Simulation summary

With SCAN, we obtain for InAlSi2 (space group P4/mmm) a mean atomic volume of 18.4 Å3/atom. With r2SCAN+rVV10 shifted to the HSE06 gap, we obtain for BiIn2Te4 (space group I4/m) a n(E ⊥ c) at 589 nm of 4.16 and a refractive index n in the crystallographic c direction at λ = 589 nm of 3.60. With r²SCAN, we obtain for the 119Sn Mössbauer spectrum of LaYbSn (space group I4/mmm) an isomer shift at Sn nuclei (CaSnO3 or SnO2 standard) of 1.79 mm/s, an electric quadrupole splitting at the tin nucleus of 0.09 mm/s, an EFG V_zz (Sn) of -1.12 ×10²¹ V/m² and a (V_xx − V_yy)/V_zz at the Sn site of 0.00. With r²SCAN, we obtain for Ta4Ni9Cu3 (space group Pmm2) an imaginary dielectric function ε_2 (interband only) at 3 eV of 22 and an imaginary dielectric function ε_2 (interband only) at 5 eV of 11. With r²SCAN, we obtain for SrCaMgAs2 (space group Cmc21) a NLO coefficient d_powder of 9.36 pm/V, a d_max for E(2ω) ∥ E(ω) of 13.3 pm/V and a Miller's delta of 0.031 pm/V. With GGA-PBEsol, we obtain for Ti2CrMo (space group P4/mmm) (cell parameters taken from V2CrMo) a DOS near E_F (about ±0.2 eV) of 1.447 states/eV per atom, an avg. Fermi velocity v_F of 3.900 10⁵ m/s, a spin polarization near the Fermi level of -13.23 % and a largest on-site spin moment of 0.814 μB. Calculations on MgZrSn (space group Pnma) with r²SCAN yield an imaginary dielectric function ε_2 (interband only) at 0.5 eV of 47, an imaginary dielectric function ε_2 (interband only) at 0.75 eV of 31, an imaginary dielectric function ε_2 (interband only) at 1 eV of 28, an imaginary dielectric function ε_2 (interband only) at 1.25 eV of 27, an imaginary dielectric function ε_2 (interband only) at 1.5 eV of 23 and an imaginary dielectric function ε_2 (interband only) at 2 eV of 17. With PET-MAD-S 1.6+D3(BJ) (machine-learned potential), we obtain for Zn6Te5S (space group Cm) ((001)-plane biaxial strain: -1%) a ΔE vs. the undeformed cell of 1.747 meV/atom and an average in-plane stress (tensile positive) of -1.082 GPa.